DFT results

formula; space group; theory; result
RaPb3Se4; Cmmm, orthorhombic; r²SCAN+rVV10; "Ra-site Vzz 5.01 ×10²¹ V/m²; radium electric field gradient (EFG) asymmetry parameter 0.84"
Ba5Ru2O9(O2); C2/c, monoclinic; DFT-r2SCAN; "Ru-site Vzz -1.45 ×10²¹ V/m²; ruthenium electric field gradient (EFG) asymmetry parameter 0.43; magnitude of CQ(Ru) 16.1 MHz; highest zero-field quadrupole resonance frequency of the Ru nuclei 4.67 MHz"
TlBBr3; P2_1/c, monoclinic; r²SCAN+rVV10; "Tl-site Vzz 4.48 ×10²¹ V/m²; thallium electric field gradient (EFG) asymmetry parameter 0.57; B-site Vzz -2.34 ×10²¹ V/m²; boron electric field gradient (EFG) asymmetry parameter 0.02; magnitude of CQ(B) 2.30 MHz; highest zero-field quadrupole resonance frequency of the B nuclei 1.15 MHz"
TlCaScCl6; P-31c, trigonal; r²SCAN+rVV10; "Tl-site Vzz -0.72 ×10²¹ V/m²; thallium electric field gradient (EFG) asymmetry parameter 0.00; Ca-site Vzz 0.71 ×10²¹ V/m²; calcium electric field gradient (EFG) asymmetry parameter 0.00; magnitude of CQ(Ca) 0.702 MHz; highest zero-field quadrupole resonance frequency of the Ca nuclei 0.150 MHz"
Sc2Co5AlB2; P4/mbm; DFT-r2SCAN; "Sc-site Vzz 3.28 ×10²¹ V/m²; scandium electric field gradient (EFG) asymmetry parameter 0.74; magnitude of CQ(Sc) 17.4 MHz; highest zero-field quadrupole resonance frequency of the Sc nuclei 3.52 MHz; Al-site Vzz 1.10 ×10²¹ V/m²; aluminum electric field gradient (EFG) asymmetry parameter 0.03"
Ti4CoRh3; P4/mmm; DFT-r2SCAN; "Co-site Vzz 2.13 ×10²¹ V/m²; cobalt electric field gradient (EFG) asymmetry parameter 0.00; magnitude of CQ(Co) 21.6 MHz; highest zero-field quadrupole resonance frequency of the Co nuclei 4.63 MHz"
Au12In5Ga2; C2/m, monoclinic; DFT-r2SCAN; "Ga-site Vzz -3.55 ×10²¹ V/m²; gallium electric field gradient (EFG) asymmetry parameter 0.30; magnitude of CQ(Ga) 14.7 MHz; highest zero-field quadrupole resonance frequency of the Ga nuclei 7.45 MHz"
C13H12BF2N3; P-1; r²SCAN+rVV10; "B-site Vzz -0.45 ×10²¹ V/m²; boron electric field gradient (EFG) asymmetry parameter 0.07; magnitude of CQ(B) 0.441 MHz; highest zero-field quadrupole resonance frequency of the B nuclei 0.221 MHz"